Computed values

LDA run on Ti2ZrS5Se (space group P3m1) finished: conventional cell volume = 170.6 Å³, number of atoms in the cell = 9, volume per atom = 18.96 Å³
PBEsol run on Sc2Mn3Ge (space group P6_3/mmc) finished: cell volume V = 167.8 Å³, number of atoms in the cell = 12
SevenNet-0 (machine-learned potential) run on L12 NiPt3 (space group Pm-3m) finished: unit cell volume = 58.25 Å³, number of atoms in the cell = 4
PET-MAD-S 1.6 (machine-learned potential) run on Li2RaGeSe4 (space group I-42m) finished: cell volume V (16 atoms) = 438.6 Å³
r2SCAN run on Sr8Ir4CoCu3 (space group R3m) (remark: doubtful) finished: unit cell volume (hexagonal axes) = 1501 Å³, number of formula units Z = 3
PET-MAD-S 1.6 (machine-learned potential) run on BaSrCuAs2 (space group Cmc2_1) (remark: doubtful: it relaxed to a cell whose proportions differ from the given one's by over 8%) finished: volume of the unit cell (20 atoms) = 581.5 Å³, volume per atom = 29.08 Å³
PBE run on hafnium trialuminide (HfAl3) (space group Fmmm) finished: unit cell volume (Z = 4) = 278.5 Å³
PBEsol run on Ba2SnWS6 (space group Pmn2_1) finished: volume of the unit cell = 495.9 Å³, number of formula units Z = 2
HSE06 run on K8MgSc6GeS16 (space group P2/m) finished: unit cell volume = 728.0 Å³, number of atoms in the cell = 32
HSE06 run on HfSnSi2CGe3 (space group Cm) finished: volume of the conventional unit cell (16 atoms) = 321.5 Å³, volume per atom = 20.09 Å³
WC run on TiMnPt2 (space group P4/mmm) finished: unit cell volume (Z = 1) = 57.26 Å³
r2SCAN run on platinum (Pt) (space group R-3m) finished: cell volume (hexagonal axes, 9 atoms) = 138.3 Å³, volume per atom = 15.37 Å³